DFT results

We ran DFT-r2SCAN on Pd8Ga2Sb (palladium gallium antimonide) (C2/m) and found that its absorptive part of the interband relative permittivity at 0.5 eV is 80, its absorptive part of the interband relative permittivity at 0.75 eV is 44, its absorptive part of the interband relative permittivity at 1 eV is 27, its absorptive part of the interband relative permittivity at 1.25 eV is 22, its absorptive part of the interband relative permittivity at 1.5 eV is 19 and its absorptive part of the interband relative permittivity at 2 eV is 15.
We ran DFT-r2SCAN on the Ti-Pd-Au compound TiPd2Au (P4/mmm) and found that its absorptive part of the interband relative permittivity at 3 eV is 33 and its absorptive part of the interband relative permittivity at 5 eV is 7.2.
We ran DFT-r2SCAN on the La-Pd-Al-Sn compound LaPd2AlSn (P4/nmm) and found that its absorptive part of the interband relative permittivity at 0.5 eV is 62, its absorptive part of the interband relative permittivity at 0.75 eV is 57, its absorptive part of the interband relative permittivity at 1 eV is 37, its absorptive part of the interband relative permittivity at 1.25 eV is 29, its absorptive part of the interband relative permittivity at 1.5 eV is 25 and its absorptive part of the interband relative permittivity at 2 eV is 12.
We ran DFT-r2SCAN on the Y-Ag-Au compound YAgAu3 (P21/m) and found that its absorptive part of the interband relative permittivity at 0.5 eV is 54, its absorptive part of the interband relative permittivity at 0.75 eV is 53, its absorptive part of the interband relative permittivity at 1 eV is 41, its absorptive part of the interband relative permittivity at 1.25 eV is 30, its absorptive part of the interband relative permittivity at 1.5 eV is 23 and its absorptive part of the interband relative permittivity at 2 eV is 14.
When the Hf-Nb-Mo-Al compound HfNbMoAl (F-43m) is calculated with DFT-r2SCAN, the absorptive part of the interband relative permittivity at 0.5 eV is 61, the absorptive part of the interband relative permittivity at 0.75 eV is 58, the absorptive part of the interband relative permittivity at 1 eV is 63, the absorptive part of the interband relative permittivity at 1.25 eV is 43, the absorptive part of the interband relative permittivity at 1.5 eV is 36 and the absorptive part of the interband relative permittivity at 2 eV is 19.
We ran DFT-r2SCAN on ScPd2Sb (scandium palladium antimonide) (Pmmn) and found that its absorptive part of the interband relative permittivity at 3 eV is 13 and its absorptive part of the interband relative permittivity at 5 eV is 11.
We ran DFT-r2SCAN on TiIrGe (titanium iridium germanide) (Pnma) and found that its absorptive part of the interband relative permittivity at 3 eV is 17 and its absorptive part of the interband relative permittivity at 5 eV is 12.
We ran DFT-r2SCAN on Zr2Co6C (zirconium cobalt carbide) (Fm-3m) and found that its absorptive part of the interband relative permittivity at 0.5 eV is 40, its absorptive part of the interband relative permittivity at 0.75 eV is 30, its absorptive part of the interband relative permittivity at 1 eV is 30, its absorptive part of the interband relative permittivity at 1.25 eV is 29, its absorptive part of the interband relative permittivity at 1.5 eV is 28 and its absorptive part of the interband relative permittivity at 2 eV is 33.
We ran DFT-r2SCAN on LaYSc2S4 (lanthanum yttrium scandium sulfide) (P2/m) and found that its absorptive part of the interband relative permittivity at 3 eV is 1.4 and its absorptive part of the interband relative permittivity at 5 eV is 5.0.
We ran DFT-r2SCAN on Ca2Zn4GeSi3 (P-4m2) and found that its absorptive part of the interband relative permittivity at 3 eV is 23 and its absorptive part of the interband relative permittivity at 5 eV is 6.8.
When LiIrGe (lithium iridium germanide) (P4/nmm) is calculated with DFT-r2SCAN, the absorptive part of the interband relative permittivity at 3 eV is 13 and the absorptive part of the interband relative permittivity at 5 eV is 6.4.